Formula, Space group, Case, Functional, Remark, Result, lab value
La6SbP2Se3, C2/m, -, r2SCAN+rVV10, -, colour CIELAB (L*) 57; colour CIELAB (a*) -6; colour CIELAB (b*) -4; colour CIELAB (C*) 8, -
BaReO4, I41/a, -, r2SCAN meta-GGA, -, electron density of states mass 5.3 m_e; effective density of conduction states at 300 K 3.1e+20 per cm³; distance to the next conduction band of its spin 0.02 eV; hole mass 16 m_e; hole density of states mass 13 m_e; effective density of valence states at 300 K 1.2e+21 per cm³, -
BaMg3Si4O12, C2, temperature: 300, "self-consistent phonons (a learned potential corrected by r2SCAN, on DFT's structure as the potential relaxed it when warm)", -, "lowest static frequency in the superlattice at 300 K by SCPH in a potential corrected to r2SCAN 44 cm⁻¹; static frequency of the softest mode that doubles the cell at 300 K by SCPH in a potential corrected to r2SCAN 44 cm⁻¹; static frequency of the lowest optical mode at Γ at 300 K by SCPH in a potential corrected to r2SCAN 45 cm⁻¹; static frequency of the lowest optical mode at Γ, if it's polar, at 300 K by SCPH in a potential corrected to r2SCAN 45 cm⁻¹; anharmonicity σ, with zero-point motion, at 300 K by SCPH in a potential corrected to r2SCAN 0.20; volume at 300 K by SCPH in a potential corrected to r2SCAN 11.66 Å³ per atom", -
Sr2InMoO6, P21/c, -, r2SCAN+U, -, nearest neighbours (Mo–O) 1.91 Å; nearest neighbours (In–O) 2.13 Å; nearest neighbours (Sr–O) 2.50 Å, -
ordered Cd0.25Zn0.75S, P-43m, -, r2SCAN+rVV10, -, density 4.39 g/cm³; energy above competing phases 17 meV/atom; cohesive energy 3.24 eV/atom, -
AgSeF5, Cc, -, r2SCAN shifted to the HSE06 gap, -, refractive index at long wavelengths 1.64; electronic permittivity 2.70; refractive index at 589 nm 1.66; birefringence at long wavelengths 0.136; birefringence at 589 nm 0.146; Abbe number 46, -
Ti6FeRh, I4/mmm, -, r2SCAN meta-GGA, -, states at the Fermi level per eV per atom of its element (Ti 3d) 1.17; states at the Fermi level per eV per atom of its element (Fe 3d) 0.58; states at the Fermi level per eV per atom of its element (Rh 4d) 0.29, -
ScGaB2N4, Cmmm, -, DFT (PBEsol), -, volume 8.3 Å³ per atom, -
europium(III) fluoride (EuF3), P-3m1, -, r2SCAN shifted to the HSE06 gap, -, refractive index at long wavelengths 1.50; electronic permittivity 2.24; refractive index at 589 nm 1.51; birefringence at long wavelengths 0.052; birefringence at 589 nm 0.059; Abbe number 67, EuF3 (Pnma): refractive index = 1.59 (at 589 nm)
Al17O21N3, P1, -, r2SCAN meta-GGA, -, highest polar longitudinal frequency 984 cm-1, -
wurtzite InSb, P63mc, "neutral Sb vacancy, Sb-rich", r2SCAN+rVV10, -, formation energy 2.70 eV, -
Hg3Zn3Se4Te2, Cm, -, rMS-RPBEl, doubtful: it includes the strain energy of another functional's geometry, formation energy -0.32 eV per atom, -